the β-Al0.75In0.5Ga0.75O3/β-Ga1.75In0.25O3 heterojunction, pseudomorphic on β-Al0.75In0.5Ga0.75O3(−201) was studied in a dielectric-dependent hybrid + spin-orbit coupling, where its barrier height for electrons going from β-Al0.75In0.5Ga0.75O3 to β-Ga1.75In0.25O3 equals -0.320 eV, its calculated bandgap of β-Al0.75In0.5Ga0.75O3 equals 4.957 eV and its calculated bandgap of β-Ga1.75In0.25O3 equals 4.748 eV.
Within HSE06 + spin-orbit coupling, Al0.3125Ga0.6875As/AlAs on GaAs(110) is found to have a barrier height for electrons going from Al0.3125Ga0.6875As to AlAs of -0.153 eV, a barrier height for holes going from Al0.3125Ga0.6875As to AlAs of 0.403 eV, a calculated bandgap of Al0.3125Ga0.6875As of 1.719 eV and a calculated bandgap of AlAs of 1.969 eV.
Within a dielectric-dependent hybrid + spin-orbit coupling, the β-Ga1.75In0.25O3/β-Ga2O3 heterojunction, pseudomorphic on β-Ga1.75In0.25O3(001) is found to have a barrier height for electrons going from β-Ga1.75In0.25O3 to β-Ga2O3 of 0.106 eV, a calculated bandgap of β-Ga1.75In0.25O3 of 4.74 eV and a calculated bandgap of β-Ga2O3 of 4.80 eV.
Within HSE06 + spin-orbit coupling, the Ga0.6875Al0.3125Sb/AlSb0.9375As0.0625 heterojunction, pseudomorphic on InAs(001) is found to have a barrier height for electrons going from Ga0.6875Al0.3125Sb to AlSb0.9375As0.0625 of 0.115 eV, a barrier height for holes going from Ga0.6875Al0.3125Sb to AlSb0.9375As0.0625 of 0.354 eV, a calculated bandgap of Ga0.6875Al0.3125Sb of 0.996 eV and a calculated bandgap of AlSb0.9375As0.0625 of 1.46 eV.
the β-In0.25Al0.75GaO3/β-Ga0.75Al1.25O3 heterojunction, pseudomorphic on β-In0.25Al0.75GaO3(010) was studied in a dielectric-dependent hybrid + spin-orbit coupling, where its barrier height for electrons going from β-In0.25Al0.75GaO3 to β-Ga0.75Al1.25O3 equals 0.753 eV, its calculated bandgap of β-In0.25Al0.75GaO3 equals 5.548 eV and its calculated bandgap of β-Ga0.75Al1.25O3 equals 6.400 eV.
Within HSE06 + spin-orbit coupling, the Ga0.875In0.125P/In0.125Ga0.875As0.75P0.25 heterojunction, pseudomorphic on Al0.5Ga0.5P(001) is found to have a barrier height for electrons going from Ga0.875In0.125P to In0.125Ga0.875As0.75P0.25 of -0.068 eV, a barrier height for holes going from Ga0.875In0.125P to In0.125Ga0.875As0.75P0.25 of -0.557 eV, a calculated bandgap of Ga0.875In0.125P of 2.135 eV and a calculated bandgap of In0.125Ga0.875As0.75P0.25 of 1.510 eV.
Within HSE06 + spin-orbit coupling, the In0.6875Al0.3125As0.5625P0.4375/InP heterojunction, pseudomorphic on InP(001) is found to have a barrier height for electrons going from In0.6875Al0.3125As0.5625P0.4375 to InP of -0.156 eV, a barrier height for holes going from In0.6875Al0.3125As0.5625P0.4375 to InP of 0.144 eV, a calculated bandgap of In0.6875Al0.3125As0.5625P0.4375 of 1.395 eV and a calculated bandgap of InP of 1.384 eV.
the ZnTe/CdTe0.3125S0.6875 heterojunction, pseudomorphic on ZnTe(001) was studied in HSE06 + spin-orbit coupling, where its barrier height for electrons going from ZnTe to CdTe0.3125S0.6875 equals -1.196 eV, its barrier height for holes going from ZnTe to CdTe0.3125S0.6875 equals 0.511 eV, its calculated bandgap of ZnTe equals 1.989 eV and its calculated bandgap of CdTe0.3125S0.6875 equals 1.304 eV.
Within a dielectric-dependent hybrid + spin-orbit coupling, the PbSnO3/SrZrO3 heterojunction, pseudomorphic on SrZr0.25Sn0.75O3(001) (remark: this method failed a lab check: barrier for electrons) is found to have a barrier height for electrons going from PbSnO3 to SrZrO3 of 1.81 eV.
Within HSE06 + spin-orbit coupling, AlAs0.875Sb0.125/GaAs on AlAs0.875Sb0.125(001) is found to have a barrier height for electrons going from AlAs0.875Sb0.125 to GaAs of -0.229 eV, a barrier height for holes going from AlAs0.875Sb0.125 to GaAs of -0.404 eV, a calculated bandgap of AlAs0.875Sb0.125 of 1.745 eV and a calculated bandgap of GaAs of 1.112 eV.
Within HSE06 + spin-orbit coupling, the In0.125Al0.5625Ga0.3125N/Ga0.8125In0.1875N heterojunction, pseudomorphic on GaN(10−10) is found to have a barrier height for electrons going from In0.125Al0.5625Ga0.3125N to Ga0.8125In0.1875N of -0.658 eV and a calculated bandgap of In0.125Al0.5625Ga0.3125N of 3.71 eV.
CdSe0.0625Te0.9375/Cd0.6875Mg0.3125S0.1875Te0.8125 on CdTe(110) was studied in HSE06 + spin-orbit coupling, where its barrier height for electrons going from CdSe0.0625Te0.9375 to Cd0.6875Mg0.3125S0.1875Te0.8125 equals 0.035 eV, its barrier height for holes going from CdSe0.0625Te0.9375 to Cd0.6875Mg0.3125S0.1875Te0.8125 equals 0.214 eV, its calculated bandgap of CdSe0.0625Te0.9375 equals 1.187 eV and its calculated bandgap of Cd0.6875Mg0.3125S0.1875Te0.8125 equals 1.436 eV.
the Sn0.0625Ge0.9375/Ge0.625Si0.375 heterojunction, pseudomorphic on Si0.5Ge0.5(001) was studied in HSE06 + spin-orbit coupling, where its barrier height for electrons going from Sn0.0625Ge0.9375 to Ge0.625Si0.375 equals -0.0640 eV, its barrier height for holes going from Sn0.0625Ge0.9375 to Ge0.625Si0.375 equals 0.521 eV, its calculated bandgap of Sn0.0625Ge0.9375 equals 0.479 eV and its calculated bandgap of Ge0.625Si0.375 equals 0.936 eV.
the Ga0.125Al0.875Sb/InSb0.25As0.75 heterojunction, pseudomorphic on GaSb(001) was studied in HSE06 + spin-orbit coupling, where its barrier height for electrons going from Ga0.125Al0.875Sb to InSb0.25As0.75 equals -1.308 eV, its barrier height for holes going from Ga0.125Al0.875Sb to InSb0.25As0.75 equals -0.027 eV, its calculated bandgap of Ga0.125Al0.875Sb equals 1.394 eV and its calculated bandgap of InSb0.25As0.75 equals 0.059 eV.
Within a dielectric-dependent hybrid + spin-orbit coupling, NaTa0.5Sb0.5O3/K0.5Ag0.5TaO3 on BiAl0.75Sc0.25O3(001) (remark: this method failed a lab check: barrier for electrons) is found to have a barrier height for electrons going from NaTa0.5Sb0.5O3 to K0.5Ag0.5TaO3 of -1.089 eV.
Within HSE06 + spin-orbit coupling, the AlSb/InAs heterojunction, pseudomorphic on AlSb(110) is found to have a barrier height for electrons going from AlSb to InAs of -1.552 eV, a barrier height for holes going from AlSb to InAs of 0.145 eV, a calculated bandgap of AlSb of 1.543 eV and a calculated bandgap of InAs of 0.135 eV. When the interface of AlSb with InAs is measured, the conduction band offset is 1.35 eV (AlSb's edge is the higher, InAs Gamma minimum to AlSb X minima) and the valence band offset is 0.18 eV (in size, film, strained InAs grown on AlSb, X-ray photoemission spectroscopy).